## Ta2NbIr (space group Ama2)
DFT (r2SCAN) results
ΔE_f: -0.53 eV/atom